| crystal | symmetry | theory | result |
|---|---|---|---|
| Cs2PuI6 | Fm-3m, no. 225 | r²SCAN+rVV10 | unit-cell volume (Z = 4) 1631 Å³; volume per atom 45.30 Å³ |
| YCoIr4 | Cmmm, no. 65 | DFT-PBEsol | unit-cell volume (12 atoms) 192.7 Å³ |
| ordered Cd0.25Zn0.75S | Pmn21, no. 31 | DFT (LDA) | unit-cell volume 324.4 Å³; number of atoms in the cell 16 |
| ordered Sc0.4In0.4Ga0.2N | R-3m, no. 166 | DFT-r2SCAN | unit-cell volume (hexagonal axes, 30 atoms) 343.9 Å³ |
| Cd4S3Te | R3m | Stillinger-Weber (force field) | unit-cell volume (hexagonal axes) 645.0 Å³; number of atoms in the cell 24 |
| LuInGa2O6 | R3, no. 146 | DFT-PBEsol | unit-cell volume (hexagonal axes) 338.8 Å³; number of formula units Z 3 |
| Y11Ni4In9 | Cmmm | DFT-r2SCAN | unit-cell volume (Z = 2) 1135 Å³ |
| Fe3CoB4 | Pmn21 | DFT-PBEsol | unit-cell volume (Z = 2) 123.0 Å³ |
| MgCd3Te4 | Pmm2 | DFT-r2SCAN | unit-cell volume (8 atoms) 278.9 Å³ |
| BaRh2Si2 | I4/mmm, no. 139 | DFT-r2SCAN | unit-cell volume (10 atoms) 206.2 Å³; volume per atom 20.62 Å³ |
| Cs4BiTaCl12 | P-3m1, no. 164 | DFT-PBE | unit-cell volume 672.3 Å³; number of formula units Z 1; volume per atom 37.35 Å³ |
| Mg3Zn3SeO5 | R32, no. 155 | PBEsol+D3 | unit-cell volume (hexagonal axes) 466.1 Å³; number of formula units Z 3 |
| AlLa2Y | I-4m2 | DFT-r2SCAN | unit-cell volume 237.9 Å³; number of formula units Z 2 |
| In4PAsSb2 | I-42m | DFT (LDA) | unit-cell volume (16 atoms) 477.4 Å³ |
| Ho3Mg3CuAu2H3 | P-62m, no. 189 | DFT-r2SCAN | unit-cell volume (Z = 1) 197.6 Å³; volume per atom 16.47 Å³ |
| Na2LiPO4 | Cmc21, no. 36 | DFT-r2SCAN | unit-cell volume (Z = 4) 383.7 Å³ |
| MgZnGe2O6 | R3, no. 146 | SevenNet-l3i5 (machine-learned potential) | unit-cell volume (hexagonal axes) 306.7 Å³; number of formula units Z 3 |
| Sc2GaYN4 | Imm2, no. 44 | PET-OMat-S (machine-learned potential) | unit-cell volume (Z = 4) 388.0 Å³; volume per atom 12.13 Å³ |
| rock-salt PbTe | Fm-3m, no. 225 | DFT (LDA) | unit-cell volume (8 atoms) 258.9 Å³; volume per atom 32.37 Å³ |
| TaV2O6 | P42/mnm, no. 136 | r²SCAN+rVV10 | unit-cell volume (Z = 2) 188.3 Å³ |
| ordered Ta0.5Nb0.5AsSe | C2/c, no. 15 | DFT-r2SCAN | unit-cell volume 455.3 Å³; number of atoms in the cell 24 |
| Mo2Ru3Ni | P-6m2, no. 187 | DFT-PBEsol | unit-cell volume (Z = 1) 81.70 Å³ |
| MnB | Cmcm, no. 63 | DFT-r2SCAN | unit-cell volume (Z = 4) 66.72 Å³; volume per atom 8.340 Å³ |
| Ba2NiH5 | I4mm, no. 107 | DFT-r2SCAN | unit-cell volume (16 atoms) 245.1 Å³ |